Al2GaPAs2 in P3m1, No. 156 by DFT-PBEsol -> unit-cell volume (6 atoms) 131.9 Å³
CuCdBa in P-6m2, No. 187 by BLYP -> cell volume (Z = 1) 90.96 Å³, volume per atom 30.32 Å³
ScAu5 in C2/m by PET-MAD-S 1.6 (machine-learned potential) -> cell volume 215.7 Å³, number of formula units Z 2
Al4TiSnO10 in Amm2 by BEEF-vdW -> volume of the conventional unit cell (32 atoms) 350.4 Å³
Na4Sn2Se3STe2 in P1 by DFT-PBEsol -> cell volume V (12 atoms) 403.7 Å³
V3SbS6 in Cm by DFT-r2SCAN -> unit-cell volume 378.8 Å³, number of formula units Z 2
half-Heusler TiNiGe in F-43m by DFT (LDA) -> unit cell volume (Z = 4) 169.8 Å³, volume per atom 14.15 Å³
CdCaCs2P2 in P-4m2, No. 115 by DFT-r2SCAN -> unit cell volume (6 atoms) 191.7 Å³
Er2CdGe2 in P4/mbm by DFT-r2SCAN -> unit-cell volume (Z = 2) 215.8 Å³, volume per atom 21.58 Å³
Ta2Ni4O9 in Pbcn, No. 60 by DFT-r2SCAN -> conventional cell volume (Z = 4) 631.2 Å³
rutile GeO2 in P42/mnm, No. 136 by DFT-PBEsol -> unit cell volume (Z = 2) 56.91 Å³, volume per atom 9.485 Å³
cubic CoSe2 by SevenNet-0 (machine-learned potential) -> unit cell volume (Z = 4) 200.5 Å³, volume per atom 16.71 Å³